r²SCAN+rVV10 gives AuKGeS3 [P2_1/c] an electron DOS mass mde of 2.2 m0, a CB effective density of states at room temperature of 8e+19 per cm³, an energy separation to the next conduction band of 0.02 eV, a hole effective mass of 4.0 m0, an effective hole mass for density of states calculations of 4.1 m0 and a hole effective density of states (Nv) at room temperature of 2.1e+20 per cm³.

r²SCAN with spin–orbit coupling gives holes in the valence band of TaNa3F8 [C2/c] (remark: The holes are so heavy that they may hop rather than move in bands, which the calculation assumes) an absolute Seebeck coefficient S(T = 900 K) at doping level N = 1e+18 cm⁻³ of 850 uV/K, an absolute Seebeck coefficient S(T = 900 K) at doping level N = 1e+19 cm⁻³ of 652 uV/K, an absolute Seebeck coefficient S(T = 900 K) at doping level N = 1e+20 cm⁻³ of 454 uV/K and an absolute Seebeck coefficient S(T = 900 K) at doping level N = 1e+21 cm⁻³ of 254 uV/K.

r2SCAN meta-GGA gives IrNi4Hf [F-43m] a C_abs/V of a small sphere in water (400–700 nm) of 15 μm²/μm³ and a C_abs/V of a small sphere in water (700–1350 nm) of 3.7 μm²/μm³.

r2SCAN meta-GGA predicts that MoNbTi2 [Immm] has a volume of 16.8 Å³ per atom.

r²SCAN+rVV10 gives C18H13BrSe [P-1] an average QTAIM atomic volume of C of 10.6 Å³, an average QTAIM atomic volume of H of 6.6 Å³, an average QTAIM atomic volume of Se of 28.7 Å³ and an average QTAIM atomic volume of Br of 32.9 Å³.

r2SCAN meta-GGA gives a (1 0 0)-oriented AlNi4Zr5 surface [P4/m] (terminated by a half layer of Zr, with Ni beneath) a surface energy σ of 2.13 J m-2.

r²SCAN+U predicts that MgVF4 [Cmmm] has a C11 of 209 GPa, a C12 of 15.7 GPa, a C13 of 98.3 GPa, a C22 of 235 GPa, a C23 of 54.9 GPa and a C33 of 171 GPa.

r²SCAN+rVV10 gives BiIn2Ca [I-4m2] a width of the hyperbolic frequency range of 0.00 eV and an average interband dielectric loss factor ε″ over the 800–2500 nm band of 63.

r2SCAN meta-GGA predicts that Ti6PtSe2 [P-62m] has an ε2^inter(3 eV) of 17 and an ε2^inter(5 eV) of 6.7.

r²SCAN with spin–orbit coupling gives Al2InCsCl8 [R-3] a VB spin splitting of 0.00 meV, a coefficient α of the SOC-induced valence-band spin splitting of 0.00 eV Å, a spin splitting ΔCB of 0.00 meV and a spin-splitting strength α in the conduction band of 0.00 eV Å.

r²SCAN with spin–orbit coupling gives GaNi16Ca2 [R3m] a total spin magnetisation (μ₀M_spin) of 0.41 T.

HSE06 hybrid DFT gives Cu3V2O11 [C2/m] a maximum absolute local magnetic moment on Cu (atomic-sphere integration) of 0.73 μB and a maximum absolute local magnetic moment on O (atomic-sphere integration) of 0.57 μB.

r2SCAN meta-GGA predicts that Nb5Ta2 [C2/m] (remark: metallic, and in good metals electrons carry most of the heat) has a Pugh ratio (K/G) of 4.53, a longitudinal elastic wave velocity (vl) of 4.67 km s⁻¹, a transverse wave speed cT of 1.93 km s⁻¹, an average sound velocity of 2.18 km s⁻¹, a T_Debye of 248 K and a κL,min of 0.69 W m-1 K-1.

r2SCAN meta-GGA predicts that a (1 0 0)-oriented Ru3Zr2Sc surface [P4/mmm] (terminated by a half layer of Ru, with ScZr2 beneath) has a surface relaxation Δz of the outer Ru atoms (relative to the slab center, outward positive) of -0.37 Å.

MACE-MPA-0 (machine-learned potential) gives Heusler Co2MnGe (ε_[111] = -0.8%, uniaxial) a volume of 11.7 Å³ per atom.

mBJ gives Sn2Ge3O8 [C2/m] (on the lattice of Zn2Ge3O8) a computed band gap Eg of 2.25 eV.

r2SCAN meta-GGA predicts that MoW3Ge2Si6 [Pm] (ε_[010] = +1%, uniaxial) has a volume of 13.9 Å³ per atom.

r2SCAN meta-GGA predicts that In3Pd4Mg2 [P-3m1] (remark: elastically unstable) has a C11 of 171 GPa, a C12 of 91.6 GPa, a C13 of 63.8 GPa, a C33 of 164 GPa, a C44 of 18.7 GPa and a C14 of 29.7 GPa.

vdW-DF gives C12H8AgN5Se3 [C2] a computed minimum direct band gap of 0.514 eV.

r2SCAN meta-GGA gives ZrGa2-type Al2Ti (temp. 600 K) (remark: metallic, and in good metals electrons carry most of the heat; by r2SCAN, their part is 45 W/(m K) at 300 K; the lattice part leaves out scattering by electrons, so may be too high) a phonon thermal conductivity (κph) of 12 W m-1 K-1, a kL (no isotope scattering) of 13 W m-1 K-1, a lattice thermal conductivity κL for 100 nm grains of 10 W m-1 K-1, a phonon thermal diffusivity Dph of 4.8 mm²/s, an isochoric heat capacity Cv of 2.54 MJ/(m³ K) and a mode-heat-capacity-weighted average anharmonic linewidth as a percentage of frequency of 0.80.

r²SCAN+rVV10 with HSE06 band edges predicts that MgB7(011) covered by PdSb2(110) (remark: this method failed a lab check: a barrier's change between two metals on one substrate) has a φBn of 1.41 eV and a φBp of 0.75 eV.

HSE06 with spin–orbit coupling predicts that mobile electrons in SnInSbSe [R3m] has an absolute Seebeck coefficient S(T = 600 K) at doping level N = 1e+18 cm⁻³ of 24 uV/K, an absolute Seebeck coefficient S(T = 600 K) at doping level N = 1e+19 cm⁻³ of 18 uV/K and an absolute Seebeck coefficient S(T = 600 K) at doping level N = 1e+20 cm⁻³ of -36 uV/K.

r2SCAN meta-GGA gives NbTa2Sb [P4_2/mmc] an optical reflectivity R at 450 nm of 57 %, an optical reflectivity R at 550 nm of 54 %, an optical reflectivity R at 633 nm of 54 % and an optical reflectivity R at 650 nm of 55 %.

HSE06 hybrid DFT gives Mg3ZnTe4 [P-43m] a HSE06 BTE lattice thermal conductivity κL in the best-conducting direction at room temperature of 11.39 W m-1 K-1.

r2SCAN meta-GGA predicts that the 57Fe Mössbauer spectrum of FeGeS [P21/c] has an isomeric shift of Fe referred to alpha iron of 0.29 mm/s, a QS(Fe) of 1.68 mm/s, a Vzz(Fe) of 8.74 ×10²¹ V/m² and a (Vxx − Vyy)/Vzz at the Fe site of 0.99.

r2SCAN meta-GGA gives Au4Hf3O8 [R-3m] a heat of formation of -2.11 eV/atom.

WC predicts that MgLu2B6 [P6/mmm] (P6/mmm order with 33% unlike pairs) has a near-Fermi-level density of states (DOS, window half-width ≈ 0.4 eV) of 0.223 states/eV per atom.

r2SCAN meta-GGA predicts that La3Pt8Sn [R3m] has a D(EF) of 0.55 per eV per atom.

HSE06 hybrid DFT gives Cd substituting for Zn (site 3 of 3) in Sr2Pd4Zn5 [Fmmm] (1 in 15) a near-Fermi-level density of states (DOS, window half-width ≈ 0.4 eV) of 0.298 states/eV per atom.

r²SCAN with HSE06 band edges gives a silicon vacancy defect in Ca2GeSiN4 [I-4] an unpaired-electron count n_unp at a net charge of -3 of 1 and an unpaired-electron count n_unp at a net charge of -4 of 0.00.

r2SCAN meta-GGA predicts that cubic CaSiO3 perovskite [Pm-3m] (remark: without LO-TO splitting) has a highest-frequency Γ mode without LO–TO splitting of 739 cm-1.

r2SCAN meta-GGA predicts that HfLa2O4 [Pnma] has a computed Eg (direct) of 1.05 eV.